DFT results

Crystal, Symmetry, Method, Result
Br₃O₃S₂, "C2, #5", r²SCAN+D4, unit cell volume (Z = 4) 785.0 Å³
AlRh, "P2/m, #10", MACE-MPA-0 (machine-learned potential), unit cell volume 83.72 Å³; number of atoms in the cell 6
α-Bi2O3, P21/c, r2SCAN meta-GGA, volume of the conventional unit cell (Z = 4) 334.2 Å³; volume per atom 16.71 Å³
AlLiO₈Se₂, "C2/m, #12", SevenNet-0+D3(BJ) (machine-learned potential), unit cell volume (24 atoms) 274.6 Å³
Ge₄Ni₄U₃, "Immm, #71", r2SCAN meta-GGA, unit-cell volume (22 atoms) 385.9 Å³; volume per atom 17.54 Å³
NiPtSi₂Zr, "I4̄m2, #119", DFT (PBE), unit-cell volume 150.7 Å³; number of formula units Z 2
LaY2, P-6m2, DFT (PBEsol), unit cell volume 194.3 Å³; number of formula units Z 2
Cd₂Se₃Te₂Zn₃, "R3m, #160", MACE-MPA-0 (machine-learned potential), "conventional cell volume (hexagonal axes, 30 atoms) 861.6 Å³"
CuP₄Si₃, "Pmm2, #25", r2SCAN meta-GGA, volume of the unit cell (Z = 1) 143.4 Å³
K2MgCoH6, P-3m1, r2SCAN meta-GGA, cell volume 138.9 Å³; number of atoms in the cell 10; volume per atom 13.89 Å³
HfTaNbCu, F-43m, SevenNet-l3i5 (machine-learned potential), volume of the unit cell (16 atoms) 281.2 Å³
Sc₃Se₂Si, "C2/c, #15", r2SCAN meta-GGA, unit cell volume 491.8 Å³; number of atoms in the cell 24
CsO₈Te₃Y, "R3̄, #148", r²SCAN+rVV10, "unit cell volume (hexagonal axes, 78 atoms) 1326 Å³; volume per atom 17.00 Å³"
HfMo₂S₅Se₃W, "Pm, #6", optB88-vdW, cell volume (12 atoms) 243.0 Å³
Cd₃STe₂, "Imm2, #44", r²SCAN+rVV10, unit-cell volume (12 atoms) 373.0 Å³
monoclinic HfO₂, -, r2SCAN meta-GGA, unit-cell volume 138.4 Å³; number of formula units Z 4
Zr4Mo3, C2/m, DFT (PBEsol), cell volume (14 atoms) 261.1 Å³; volume per atom 18.65 Å³
Co₄FeNi₂, "Cm, #8", DFT (PBEsol), volume of the unit cell 146.7 Å³; number of formula units Z 2; volume per atom 10.48 Å³
BiO₆SbZr, "P3̄1c, #163", r2SCAN meta-GGA, volume of the unit cell (18 atoms) 250.6 Å³
K2ZnMnCl6, R-3, r²SCAN+U, "unit-cell volume (hexagonal axes, Z = 3) 725.7 Å³"
C₄Si₃W, "P3m1, #156", GFN1-xTB (tight binding), cell volume V (8 atoms) 95.07 Å³; volume per atom 11.88 Å³
CoSe₂Zn, "I4̄2d, #122", r²SCAN+rVV10, volume of the unit cell 346.9 Å³; number of atoms in the cell 16
CoMgPt₂, "C2/m, #12", HSE06 hybrid DFT, unit cell volume 118.2 Å³; number of formula units Z 2
CaSiH, R-3m, r²SCAN+rVV10, "cell volume V (hexagonal axes, Z = 6) 309.6 Å³; volume per atom 17.20 Å³"
IrPS, "P2₁3, #198", r2SCAN meta-GGA, volume of the conventional unit cell (12 atoms) 182.0 Å³
Br₂CdO₂Zr, "P4mm, #99", PBE+D3(BJ), cell volume V (Z = 1) 114.3 Å³; volume per atom 19.05 Å³
Ca4RhIn3, Pmm2, r2SCAN meta-GGA, volume of the conventional unit cell (8 atoms) 227.2 Å³
CeCoC, P21/c, r2SCAN meta-GGA, unit cell volume (12 atoms) 176.4 Å³
Ba₂PbSe₆Sn, "P4/mmm, #123", DFT (PBE), unit cell volume (10 atoms) 332.2 Å³
SnO, Pca21, optB86b-vdW, cell volume V 153.8 Å³; number of formula units Z 4
Br₂CsLi, "Immm, #71", DFT-LDA, unit-cell volume 494.8 Å³; number of formula units Z 4
Y2Au3Ga2, C2/m, r2SCAN meta-GGA, conventional cell volume (14 atoms) 280.0 Å³